First-principles data

[PBEsol on HSE06 bands+SOC] ordered Sc0.5Al0.5N (P4/mmm, tetragonal), -0.5% uniaxial strain parallel to [110]: hole mobility at room temperature averaged over x, y and z = 288.8 cm²/(V s), 300 K mobility of holes in the loading direction = 415.4 cm²/(V s), 300 K mobility of holes averaged over directions perpendicular to the stress = 225.4 cm²/(V s)
[PBEsol on HSE06 bands+SOC] CaAlSiH (P3m1, trigonal), (0001) biaxial strain, ε = -2%: hole mobility at room temperature averaged over x, y and z = 327.2 cm²/(V s), mean in-plane hole mobility at room temperature (plane of strain) = 373.2 cm²/(V s), hole mobility μh normal to the plane of strain at room temperature = 235.3 cm²/(V s)
[PBEsol on HSE06 bands+SOC] PbTiO3 (P4mm, tetragonal), at a pressure of 4 GPa: hole mobility at room temperature averaged over x, y and z = 118.2 cm²/(V s), μh (⊥ c, 300 K) = 145.2 cm²/(V s), hole mobility parallel to c at room temperature = 64.38 cm²/(V s)